{"formula": "rhombohedral NiAuSn6", "sg": "R-3, rhombohedral", "xc": "r2SCAN meta-GGA", "ε2^inter(0.5 eV)": 129, "ε2^inter(0.75 eV)": 125, "ε2^inter(1 eV)": 101, "ε2^inter(1.25 eV)": 73, "ε2^inter(1.5 eV)": 52, "ε2^inter(2 eV)": 23}
{"formula": "MgS0.3125Se0.6875/CdS on InP(001)", "xc": "HSE06 + spin-orbit coupling", "conduction band step from the first layer to the second layer [eV]": -1.277, "valence band step from the second layer to the first layer [eV]": -0.284, "computed energy gap of the first layer [eV]": 3.653, "computed energy gap of the second layer [eV]": 2.092}
{"formula": "ScBrCl2", "sg": "P1", "xc": "vdW-DF-cx", "remark": "doubtful: it includes the strain energy of another functional's geometry", "E_mix (ref. ScBr3 and ScCl3, both R-3) [meV/atom]": 2.779}
{"formula": "tetragonal CaPdF4", "sg": "I4/mcm, tetragonal", "xc": "r2SCAN meta-GGA", "low-frequency dielectric constant": 6}
{"formula": "cubic Cu3Ti4O12", "sg": "Im-3, cubic", "xc": "r2SCAN meta-GGA", "μ0M [T]": 0.059, "spin polarization of the density of states at the Fermi level [%]": 94}
{"formula": "cubic Pb3P2S8 (110)", "sg": "P213, cubic", "case": "terminated by S over a half-occupied layer of Pb2S4, S, P, S, Pb, Pb and S", "xc": "r2SCAN+rVV10", "ESS − EV (filled surface states) [eV]": 0.21, "mean tensile surface stress (τ11 + τ22)/2 [N/m]": -0.1}
{"formula": "orthorhombic Hf3VCN3", "sg": "Pmmm, orthorhombic", "xc": "GGA-PBEsol", "remark": "without LO-TO splitting", "highest-frequency Γ mode without LO–TO splitting [1/cm]": 670}
{"formula": "hexagonal BaInNb2N5", "sg": "P63/mmc, hexagonal", "xc": "r2SCAN meta-GGA", "formation enthalpy [eV/atom]": -0.7}
{"formula": "tetragonal Ca2HfS4", "sg": "I4/mmm, tetragonal", "xc": "GGA-PBEsol", "median energy of optical transitions [eV]": 4.005}
{"formula": "monoclinic ZrTaSe4", "sg": "P2/m, monoclinic", "xc": "r2SCAN+rVV10", "average Bader volume of Zr [Å³]": 13.2, "average Bader volume of Ta [Å³]": 13.7, "average Bader volume of Se [Å³]": 28.7}
{"formula": "orthorhombic Sr2CaS3", "sg": "Immm, orthorhombic", "xc": "r2SCAN+rVV10", "K/μ": 1.49, "longitudinal wave velocity [km s⁻¹]": 5.67, "vt [km s⁻¹]": 3.38, "average acoustic velocity [km s⁻¹]": 3.74, "T_Debye [K]": 377, "minimum phonon thermal conductivity [W/(m K)]": 0.79}
{"formula": "Nb2Co2GaSb", "sg": "I-42d", "case": "holes", "xc": "HSE06 + spin-orbit coupling", "Seebeck coefficient at 900 K and a carrier concentration of 1e+18 cm⁻³ [μV/K]": 685, "Seebeck coefficient at 900 K and a carrier concentration of 1e+19 cm⁻³ [μV/K]": 516, "Seebeck coefficient at 900 K and a carrier concentration of 1e+20 cm⁻³ [μV/K]": 324, "Seebeck coefficient at 900 K and a carrier concentration of 1e+21 cm⁻³ [μV/K]": 168}
{"formula": "ZnTe", "sg": "R-3m", "case": "sheet, 1 layer", "xc": "r2SCAN+D3(BJ)", "energy of cleavage [J/m^2]": 0.3}
{"formula": "triclinic K4MnO4", "sg": "P-1, triclinic", "xc": "r2SCAN+U", "site-projected magnetic moment of Mn [Bohr magnetons]": 2.40}
{"formula": "rhombohedral Sc6WO12", "sg": "R-3, rhombohedral", "case": "[1-100]–[0001] shear strain: +1.8%", "xc": "SevenNet-0 (machine-learned potential)", "frequency of the lowest Γ-point optical mode (negative values denote imaginary frequencies) [1/cm]": 130.8}
{"formula": "Co2FeAl(100)/SrTiO3(100) interface, fit 2", "xc": "r2SCAN+rVV10", "minimum distance across the interface d_min [Å]": 1.89, "interface dipole (ID) [eV]": -0.268}